First-principles data

Crystal, Symmetry, Theory, Result
Ba2SnS4, Ama2, r2SCAN and r2SCAN+rVV10, largest electro-optic tensor element r_ij 3.62 pm/V; maximum n³r 36.6 pm/V; largest n³r divided by the dielectric constant along the field 3.45 pm/V
YNi3Tl2, Cmmm, TM, density of states within about 0.4 eV of the Fermi energy 0.920 states/eV per atom